formula, space group, system, method, result
ordered LaP0.2Sb0.8, No. 139, +3.6% biaxial (001) strain at constant perpendicular cell length, DFT (r2SCAN), density of states within about 0.2 eV of the Fermi energy 0.057 states/eV per atom; ΔE vs. the undeformed cell 36.52 meV atom⁻¹; mean in-plane stress σ∥ (positive = tensile) 4.369 GPa
TiV2O7, Pa-3, -, r2SCAN+U, bulk modulus B0 68 GPa
BeF2 (10-10) [P3_121] deposited on GeO2 (10-11) [P3_121], -, -, r2SCAN+rVV10, shortest distance across the interface 1.48 Å
double perovskite Ca2FeOsO6, P21/c, "(10-1) surface, ending in half a plane of O over half a plane of O, O, Ca2FeOs, O, 2 O, 2 O and O, from the bulk band edges", hybrid DFT (HSE06), valence band maximum below the vacuum level 5.81 eV